Simulation summary

1. ordered Hf0.5Zr0.5O2 (Pc, monoclinic), Al_Zr-Si_Hf, chemically ordered alloy: PBE0 (remark: the host may rearrange around Al_Zr–Si_Hf(+1)) transition level ε(+/0) measured from the VBM 1.33 eV
2. Cu2InGaTe2Se2 (C2), N on Te's site: r2SCAN+rVV10 with HSE06 band edges acceptor ionization energy (0/−) 0.03 eV, transition level ε(0/−) measured down from the CBM 0.94 eV